Computed values

Ag3Zn4Ga [P4/mmm, no. 123]
functional: r²SCAN
per-atom electron population of the occupied Ag(4d) states: 9.9
Ag 4d-band center vs. EF (occupied states): -5.48 eV
per-atom electron population of the occupied Zn(3d) states: 10
Zn 3d-band center vs. EF (occupied states): -7.92 eV
per-atom electron population of the occupied Ga(4s) states: 1.4
Ga 4s-band center vs. EF (occupied states): -6.29 eV

K2LiFeH6 [P-3m1, no. 164]
functional: r²SCAN
per-atom electron population of the occupied K(3p) states: 6.0
occupied K 3p band center relative to the valence band maximum: -14.04 eV
per-atom electron population of the occupied Fe(3d) states: 6.9
occupied Fe 3d band center relative to the valence band maximum: -1.54 eV
per-atom electron population of the occupied H(1s) states: 1.4
occupied H 1s band center relative to the valence band maximum: -3.16 eV

TlCoVS3 [P21/m, no. 11]
functional: r²SCAN
per-atom electron population of the occupied Tl(6s) states: 1.9
occupied Tl 6s band center relative to the valence band maximum: -5.08 eV
per-atom electron population of the occupied Tl(6p) states: 0.9
per-atom electron population of the occupied Co(3d) states: 7.6
occupied Co 3d band center relative to the valence band maximum: -2.85 eV
per-atom electron population of the occupied V(3d) states: 3.7

HoCuGe [P63mc]
functional: r²SCAN
per-atom electron population of the occupied Ho(5d) states: 2.2
Ho 5d-band center vs. EF (occupied states): -3.10 eV
per-atom electron population of the occupied Cu(3d) states: 9.7
Cu 3d-band center vs. EF (occupied states): -3.69 eV
per-atom electron population of the occupied Ge(4s) states: 1.4
Ge 4s-band center vs. EF (occupied states): -9.25 eV

Zn7Al [P-6m2, no. 187]
functional: r²SCAN
per-atom electron population of the occupied Zn(3d) states: 10
Zn 3d-band center vs. EF (occupied states): -8.13 eV
per-atom electron population of the occupied Al(3p) states: 3.5
Al 3p-band center vs. EF (occupied states): -4.41 eV

hilgardite-1A (Ca2B5O9Cl·H2O)
functional: r²SCAN
per-atom electron population of the occupied Cl(3p) states: 5.7
occupied Cl 3p band center relative to the valence band maximum: -1.32 eV

La2Ni2Ga3Sn [Cmmm]
functional: r²SCAN
per-atom electron population of the occupied Sn(5p) states: 2.8
Sn 5p-band center vs. EF (occupied states): -3.23 eV

C12H30N2O14 [P-1, no. 2]
functional: r2SCAN+rVV10
per-atom electron population of the occupied N(2p) states: 1.9
occupied N 2p band center relative to the valence band maximum: -8.31 eV